Computed values

Q: What does DFT-r2SCAN give for tetragonal Nb-Pt-Cu compound NbPt9Cu2 (P4/mmm)?
A: The absolute value of eQV_zz/h at the copper nucleus is 2.52 MHz and the frequency of the uppermost Cu NQR line is 1.26 MHz.

Q: What does r2SCAN+rVV10 shifted to the HSE06 gap give for triclinic C6H9N7O3 (P-1)?
A: The refractive index n (λ → ∞) is 1.77, the electronic part of the relative permittivity (εel) is 3.12, the refractive index n (λ = 589 nm) is 1.82, the static electronic birefringence is 0.517, the optical anisotropy Δn (589 nm) is 0.596 and the Abbe coefficient is 16.

Task: estimate the r2SCAN+rVV10 result for cubic YH2(110) on top of TiSi2(010) [Cmcm].
Answer: ideal work of separation 2.45 J/m2, smallest cross-interface atomic separation 1.98 Å and contact potential difference Φ(YH2) − Φ(TiSi2) -1.97 eV

Q: What does r2SCAN+rVV10 give for orthorhombic PtAu2ZrO5 (platinum gold zirconium oxide) (Pmn2_1)?
A: The total magnetic moment per atom is 0.01 μB per atom.

Task: estimate the DFT-r2SCAN result for cubic Y-Cu-Al compound Y12Cu6Al (Im-3).
Answer: unscreened Drude ħω_p 1.54 eV, lowest plasmon frequency 12.37 eV, quasi-static Q_LSPR (−ε1/ε2) at 633 nm 0.16, solar absorptance of an opaque sample 42 %, light transmittance τv of a 10 nm layer 30 % and mean ε2 over 800–2500 nm (interband only, no Drude term) 42

Q: What does DFT-HSE06 give for the complex formed by Zn replacing Cu and Na replacing Cu in cuprite cuprous oxide (remark: shallow levels aren't counted)?
A: The max. stable charge state is 1 e and the most negative stable charge state is -1 e.

Q: What does r2SCAN+rVV10 give for monoclinic tin thiohypodiphosphate (C2/m)?
A: The electric field gradient (EFG) Vzz at tin nuclei is 6.44 ×10²¹ V/m², the η of the EFG at Sn is 0.81, the electric field gradient (EFG) Vzz at phosphorus nuclei is 2.12 ×10²¹ V/m² and the η of the EFG at P is 0.18.

Task: estimate the r2SCAN with HSE06 band edges result for interstitial Ta in sulvanite-type Cu3TaS4 (P-43m).
Answer: unpaired-spin count for q = +3 0.00, unpaired-spin count for q = +2 1, unpaired-spin count for q = +1 0.00 and unpaired-spin count for q = 0 1

Task: estimate the DFT-r2SCAN result for ZrRhIrIn (F-43m).
Answer: ε2^inter(3 eV) 19 and ε2^inter(5 eV) 12

Q: What does DFT-r2SCAN give for cubic Sc-Ru-Al compound Sc4RuAl (F-43m)?
A: The unscreened Drude ħω_p is 1.10 eV, the lowest plasmon frequency is 13.04 eV, the solar absorptance of an opaque sample is 41 %, the light transmittance τv of a 10 nm layer is 20 % and the mean ε2 over 800–2500 nm (interband only, no Drude term) is 47.

Q: What does DFT-r2SCAN give for LiMgN (Pnma)?
A: The E_f is -0.78 eV/atom.

Task: estimate the r2SCAN+rVV10 result for cubic cesium astatide (Pm-3m).
Answer: mean Bader basin volume V_Bader of Cs 40.4 Å^3 and mean Bader basin volume V_Bader of At 59.6 Å^3

Q: What does r2SCAN+rVV10 give for trigonal Cd1 Sb4 Se7 (P-3m1)?
A: The theoretical smallest direct band-gap energy Eg,dir is 0.24 eV and the theoretical energy gap including spin-orbit interaction is 0.15 eV.

Task: estimate the DFT-r2SCAN result for orthorhombic Ca1 Mn1 O1 Se1 (Cmc2_1) (calculated at 300 K).
Answer: ω at 50% κph accumulation 48 cm⁻¹ and ω at 90% κph accumulation 143 cm⁻¹

Task: estimate the DFT-r2SCAN result for TlSrF5 (C2/c) (at 300 K).
Answer: ω at 50% κph accumulation 53 cm⁻¹ and ω at 90% κph accumulation 255 cm⁻¹

Task: estimate the r2SCAN with spin–orbit coupling result for conduction electrons in NiAs-type magnesium telluride.
Answer: S at carrier concentration 1e+18 cm⁻³ and T = 300 K -398 μV K⁻¹, S at carrier concentration 1e+19 cm⁻³ and T = 300 K -208 μV K⁻¹ and S at carrier concentration 1e+20 cm⁻³ and T = 300 K -66 μV K⁻¹

Q: What does DFT-r2SCAN give for trigonal ordered Sr0.5Ca0.5PdP (P-3m1)?
A: The shortest Pd–P bond length is 2.37 Å, the shortest Ca–Pd bond length is 3.14 Å and the shortest Sr–P bond length is 3.26 Å.

Task: estimate the DFT-HSE06 result for tetragonal Ir-Pt-Ni compound Ir2PtNi (I-4m2).
Answer: near-Fermi-level density of states (DOS, window half-width ≈ 0.2 eV) 0.847 states/eV per atom and mean magnitude of the group velocity on the Fermi surface 4.499 10⁵ m/s

Task: estimate the DFT-r2SCAN result for tetragonal La2Cu3Ga4Ge (lanthanum copper gallium germanide) (P-4m2).
Answer: ε2^inter(0.5 eV) 64, ε2^inter(0.75 eV) 42, ε2^inter(1 eV) 28, ε2^inter(1.25 eV) 21, ε2^inter(1.5 eV) 24 and ε2^inter(2 eV) 21

Q: What does DFT-r2SCAN give for cubic Ca-La-Cu-Ag compound CaLaCuAg (F-43m)?
A: The elastic tensor component C11 is 76.0 GPa, the elastic tensor component C12 is 38.4 GPa and the elastic tensor component C44 is 23.5 GPa.

Task: estimate the DFT-r2SCAN result for tetragonal Y2Sc2Sn2O (yttrium scandium tin oxide) (I4/mmm).
Answer: bulk modulus B0 86 GPa

Task: estimate the r2SCAN+SOC result for P replacing N (next to 2 Hf, 3 Sc and 1 Zr) in rhombohedral ordered ScHf0.75Zr0.25N2 (R-3m) (1 out of 16) (remark: doubtful: it includes the strain energy of another functional's geometry).
Answer: energy of substitution 3.55 eV

Task: estimate the HSE06 with spin–orbit coupling result for free holes in trigonal F2 O6 P2 Ti1 (P-3m1).
Answer: S at carrier concentration 1e+18 cm⁻³ and T = 300 K 638 μV K⁻¹, S at carrier concentration 1e+19 cm⁻³ and T = 300 K 440 μV K⁻¹, S at carrier concentration 1e+20 cm⁻³ and T = 300 K 243 μV K⁻¹ and S at carrier concentration 1e+21 cm⁻³ and T = 300 K 64 μV K⁻¹

Q: What does DFT-PBEsol give for monoclinic Rb2LaBiTe4 (rubidium lanthanum bismuth telluride) (P2/m) (at 1 gigapascals)?
A: The volume per atom is 37.5 Å³ per atom.

Task: estimate the DFT-HSE06 result for FrPbCl3 (P4/mbm).
Answer: theoretical smallest direct band-gap energy Eg,dir 2.86 eV, theoretical energy gap including spin-orbit interaction 1.72 eV and theoretical minimum vertical band gap in the presence of SOC 1.72 eV

Q: What does DFT-r2SCAN give for tetragonal ordered Ba0.5Sr0.5RhN (P-4m2)?
A: The shortest Rh–N bond length is 1.89 Å, the shortest Sr–N bond length is 2.69 Å and the shortest Ba–N bond length is 2.88 Å.

Q: What does DFT-HSE06 give for an O monovacancy in triclinic As2 Li1 Nb1 O7 (P1) (position 1a, x/a = 0.96, y/b = 0.01, z/c = 0.64) (remark: From another starting structure this defect rearranged the whole cell, so a lower form exists, its energies are upper limits, and its levels may be wrong)?
A: The E(2+/0) - E_VBM is 1.97 eV, the E_CBM - E(2+/0) is 2.32 eV, the E(0/2-) - E_VBM is 2.95 eV and the E_CBM - E(0/2-) is 1.34 eV.

Task: estimate the DFT-r2SCAN result for tetragonal La1 Pd1 Rh1 Sb1 Sn1 (P4/nmm).
Answer: ε′(633 nm) -0.07 and imaginary part of the dielectric function at 633 nm 9.7

Q: What does DFT-HSE06 give for H at an interstitial site in m-hafnium oxide?
A: The E(+/-) - E_VBM is 4.03 eV and the E_CBM - E(+/-) is 1.69 eV.

Q: What does DFT-r2SCAN give for NaRe2O2F6 (C2/m)?
A: The D(EF) with spin-orbit interaction is 0.23 per eV per atom.

Task: estimate the HSEsol result for tetragonal barium squarate (I4/mcm).
Answer: theoretical smallest direct band-gap energy Eg,dir 4.25 eV, calculated density 3.38 g/cm³ and formation energy ΔEcp relative to the most competing phases 324 meV atom⁻¹

Task: estimate the r2SCAN+rVV10 result for La2ZnSnSe5 (Cmc21).
Answer: La 5d orbital occupancy per atom 1.7, La 4f orbital occupancy per atom 0.2, occupied La 4f band centre relative to the VBM -2.21 eV, Zn 3d orbital occupancy per atom 10, occupied Zn 3d band centre relative to the VBM -7.23 eV and Sn 5s orbital occupancy per atom 1.9